Computed values

When electrons in CaBiSbO6 (space group P-31c) is calculated with r2SCAN + spin-orbit coupling, the thermopower S with 1e+18 carriers/cm³ at room temperature is -397 μV/K, the thermopower S with 1e+19 carriers/cm³ at room temperature is -207 μV/K and the thermopower S with 1e+20 carriers/cm³ at room temperature is -67 μV/K. We ran HSE06 + spin-orbit coupling on hole transport in BaSrS2 (barium strontium sulfide) (space group R-3m) and found that its thermopower S with 1e+18 carriers/cm³ at room temperature is 553 μV/K, its thermopower S with 1e+19 carriers/cm³ at room temperature is 358 μV/K, its thermopower S with 1e+20 carriers/cm³ at room temperature is 180 μV/K and its thermopower S with 1e+21 carriers/cm³ at room temperature is 78 μV/K. We ran r2SCAN + spin-orbit coupling on n-type carriers in CaAl2Te4 (calcium aluminum telluride) (space group P4/nbm) and found that its thermopower S with 1e+18 carriers/cm³ at room temperature is -340 μV/K, its thermopower S with 1e+19 carriers/cm³ at room temperature is -163 μV/K and its thermopower S with 1e+20 carriers/cm³ at room temperature is -72 μV/K. When hole transport in La4O4SSe2 (space group Amm2) is calculated with r2SCAN + spin-orbit coupling, the thermopower S with 1e+18 carriers/cm³ at room temperature is 566 μV/K, the thermopower S with 1e+19 carriers/cm³ at room temperature is 370 μV/K, the thermopower S with 1e+20 carriers/cm³ at room temperature is 196 μV/K and the thermopower S with 1e+21 carriers/cm³ at room temperature is 117 μV/K. When holes in MgZrN2 (space group I41/amd) is calculated with HSE06 + spin-orbit coupling, the thermopower S with 1e+18 carriers/cm³ at room temperature is 509 μV/K, the thermopower S with 1e+19 carriers/cm³ at room temperature is 315 μV/K, the thermopower S with 1e+20 carriers/cm³ at room temperature is 149 μV/K and the thermopower S with 1e+21 carriers/cm³ at room temperature is 49 μV/K. We ran HSE06 + spin-orbit coupling on n-type carriers in AgPRb2S4 (space group P-1) and found that its thermopower S with 1e+18 carriers/cm³ at room temperature is -533 μV/K, its thermopower S with 1e+19 carriers/cm³ at room temperature is -340 μV/K, its thermopower S with 1e+20 carriers/cm³ at room temperature is -173 μV/K and its thermopower S with 1e+21 carriers/cm³ at room temperature is -44 μV/K. When hole transport in S4SiSr2 (space group P2_1/m) is calculated with r2SCAN + spin-orbit coupling, the thermopower S with 1e+18 carriers/cm³ at room temperature is 602 μV/K, the thermopower S with 1e+19 carriers/cm³ at room temperature is 405 μV/K, the thermopower S with 1e+20 carriers/cm³ at room temperature is 215 μV/K and the thermopower S with 1e+21 carriers/cm³ at room temperature is 59 μV/K. When hole transport in Sr3SnTe4 (strontium tin telluride) (space group P4/mmm) is calculated with r2SCAN + spin-orbit coupling (remark: The undoped crystal's own electrons and holes change the coefficient by 10 μV/K or more up to 10¹⁸ per cm³ at 900 K, and the second set's often at heavier doping and lower temperature too. Those values hang on the gap, and on giving electrons and holes the same relaxation time. r2SCAN usually makes a gap too narrow. HSE06 gives these bands a gap of 1.06 eV), the thermopower S with 1e+18 carriers/cm³ at room temperature is 410 μV/K, the thermopower S with 1e+19 carriers/cm³ at room temperature is 212 μV/K, the thermopower S with 1e+20 carriers/cm³ at room temperature is 49 μV/K and the thermopower S with 1e+21 carriers/cm³ at room temperature is 54 μV/K. When hole transport in MgO4Se (space group Cmcm) is calculated with HSE06 + spin-orbit coupling, the thermopower S with 1e+18 carriers/cm³ at room temperature is 653 μV/K, the thermopower S with 1e+19 carriers/cm³ at room temperature is 456 μV/K, the thermopower S with 1e+20 carriers/cm³ at room temperature is 266 μV/K and the thermopower S with 1e+21 carriers/cm³ at room temperature is 129 μV/K. We ran HSE06 + spin-orbit coupling on hole transport in YMgCuP2 (yttrium magnesium copper phosphide) (space group P3m1) and found that its thermopower S with 1e+18 carriers/cm³ at room temperature is 431 μV/K, its thermopower S with 1e+19 carriers/cm³ at room temperature is 238 μV/K, its thermopower S with 1e+20 carriers/cm³ at room temperature is 82 μV/K and its thermopower S with 1e+21 carriers/cm³ at room temperature is 27 μV/K. We ran r2SCAN + spin-orbit coupling on hole transport in MgS (magnesium sulfide) (space group R3m) and found that its thermopower S with 1e+18 carriers/cm³ at room temperature is 571 μV/K, its thermopower S with 1e+19 carriers/cm³ at room temperature is 375 μV/K, its thermopower S with 1e+20 carriers/cm³ at room temperature is 195 μV/K and its thermopower S with 1e+21 carriers/cm³ at room temperature is 89 μV/K. We ran r2SCAN + spin-orbit coupling on n-type carriers in TlCuZrS3 (thallium copper zirconium sulfide) (space group Cmcm) (remark: The undoped crystal's own electrons and holes change the coefficient by 10 μV/K or more up to 10¹⁹ per cm³ at 900 K, and the second set's often at heavier doping and lower temperature too. Those values hang on the gap, and on giving electrons and holes the same relaxation time. r2SCAN usually makes a gap too narrow) and found that its thermopower S with 1e+18 carriers/cm³ at room temperature is -572 μV/K, its thermopower S with 1e+19 carriers/cm³ at room temperature is -377 μV/K, its thermopower S with 1e+20 carriers/cm³ at room temperature is -206 μV/K and its thermopower S with 1e+21 carriers/cm³ at room temperature is -62 μV/K. When hole transport in CaAl2Se4 (calcium aluminum selenide) (space group Cccm) is calculated with HSE06 + spin-orbit coupling, the thermopower S with 1e+18 carriers/cm³ at room temperature is 566 μV/K, the thermopower S with 1e+19 carriers/cm³ at room temperature is 370 μV/K, the thermopower S with 1e+20 carriers/cm³ at room temperature is 191 μV/K and the thermopower S with 1e+21 carriers/cm³ at room temperature is 63 μV/K. We ran HSE06 + spin-orbit coupling on hole transport in HfTiO4 (hafnium titanium oxide) (space group I4_1/a) and found that its thermopower S with 1e+18 carriers/cm³ at room temperature is 650 μV/K, its thermopower S with 1e+19 carriers/cm³ at room temperature is 452 μV/K, its thermopower S with 1e+20 carriers/cm³ at room temperature is 261 μV/K and its thermopower S with 1e+21 carriers/cm³ at room temperature is 119 μV/K. When hole transport in LaO6PtSb (space group P312) is calculated with HSE06 + spin-orbit coupling (remark: The holes are so heavy that they may hop rather than move in bands, which the calculation assumes), the thermopower S with 1e+18 carriers/cm³ at room temperature is 804 μV/K, the thermopower S with 1e+19 carriers/cm³ at room temperature is 606 μV/K, the thermopower S with 1e+20 carriers/cm³ at room temperature is 408 μV/K and the thermopower S with 1e+21 carriers/cm³ at room temperature is 210 μV/K. When hole transport in CaO2 (calcium oxide) (space group C2/c) is calculated with r2SCAN + spin-orbit coupling, the thermopower S with 1e+18 carriers/cm³ at room temperature is 561 μV/K, the thermopower S with 1e+19 carriers/cm³ at room temperature is 364 μV/K, the thermopower S with 1e+20 carriers/cm³ at room temperature is 178 μV/K and the thermopower S with 1e+21 carriers/cm³ at room temperature is 56 μV/K. We ran r2SCAN + spin-orbit coupling on holes in InAl2N3 (space group Cc) and found that its thermopower S with 1e+18 carriers/cm³ at room temperature is 664 μV/K, its thermopower S with 1e+19 carriers/cm³ at room temperature is 466 μV/K, its thermopower S with 1e+20 carriers/cm³ at room temperature is 272 μV/K and its thermopower S with 1e+21 carriers/cm³ at room temperature is 103 μV/K. When n-type carriers in hexagonal elpasolite AlCs2F6Na (space group R-3m) is calculated with HSE06 + spin-orbit coupling, the thermopower S with 1e+18 carriers/cm³ at room temperature is -395 μV/K, the thermopower S with 1e+19 carriers/cm³ at room temperature is -205 μV/K and the thermopower S with 1e+20 carriers/cm³ at room temperature is -64 μV/K. When n-type carriers in scheelite-type LuO4V (space group I4_1/a) is calculated with HSE06 + spin-orbit coupling, the thermopower S with 1e+18 carriers/cm³ at room temperature is -614 μV/K, the thermopower S with 1e+19 carriers/cm³ at room temperature is -416 μV/K, the thermopower S with 1e+20 carriers/cm³ at room temperature is -225 μV/K and the thermopower S with 1e+21 carriers/cm³ at room temperature is -81 μV/K. When holes in AgBiW2O8 (space group C2/m) is calculated with r2SCAN + spin-orbit coupling (remark: The holes are so heavy that they may hop rather than move in bands, which the calculation assumes), the thermopower S with 1e+18 carriers/cm³ at room temperature is 717 μV/K, the thermopower S with 1e+19 carriers/cm³ at room temperature is 518 μV/K, the thermopower S with 1e+20 carriers/cm³ at room temperature is 321 μV/K and the thermopower S with 1e+21 carriers/cm³ at room temperature is 126 μV/K. When electrons in YScO2Te (space group P21/m) is calculated with r2SCAN + spin-orbit coupling, the thermopower S with 1e+18 carriers/cm³ at room temperature is -519 μV/K, the thermopower S with 1e+19 carriers/cm³ at room temperature is -322 μV/K, the thermopower S with 1e+20 carriers/cm³ at room temperature is -143 μV/K and the thermopower S with 1e+21 carriers/cm³ at room temperature is -49 μV/K. When hole transport in rhombohedral OPPrZn is calculated with r2SCAN + spin-orbit coupling, the thermopower S with 1e+18 carriers/cm³ at room temperature is 508 μV/K, the thermopower S with 1e+19 carriers/cm³ at room temperature is 316 μV/K, the thermopower S with 1e+20 carriers/cm³ at room temperature is 145 μV/K and the thermopower S with 1e+21 carriers/cm³ at room temperature is 23 μV/K. We ran HSE06 + spin-orbit coupling on holes in Ag2Si2O5 (space group Pbcn) and found that its thermopower S with 1e+18 carriers/cm³ at room temperature is 690 μV/K, its thermopower S with 1e+19 carriers/cm³ at room temperature is 492 μV/K, its thermopower S with 1e+20 carriers/cm³ at room temperature is 298 μV/K and its thermopower S with 1e+21 carriers/cm³ at room temperature is 129 μV/K. When hole transport in Ba4PtTi2O10 (barium platinum titanium oxide) (space group Cmce) is calculated with r2SCAN + spin-orbit coupling (remark: The holes are so heavy that they may hop rather than move in bands, which the calculation assumes), the thermopower S with 1e+18 carriers/cm³ at room temperature is 719 μV/K, the thermopower S with 1e+19 carriers/cm³ at room temperature is 520 μV/K, the thermopower S with 1e+20 carriers/cm³ at room temperature is 323 μV/K and the thermopower S with 1e+21 carriers/cm³ at room temperature is 129 μV/K.